DFT results

crystal & symmetry & method & total magnetic moment per atom [Bohr magnetons per atom] \\
\hline
tetragonal Mn6Po4Si & I4/mmm, tetragonal & r2SCAN+rVV10 & 0.00 \\
monoclinic copper indium chromium telluride CuInCrTe3 & P21/m, monoclinic & r2SCAN+rVV10 & 0.00 \\
tetragonal rubidium calcium europium phosphide Rb2CaEuP2 & P-4m2, tetragonal & r2SCAN+rVV10 & 0.00 \\
rhombohedral Ba-Ca-Pd compound Ba2CaPd9 & R-3m, rhombohedral & r²SCAN & 0.05 \\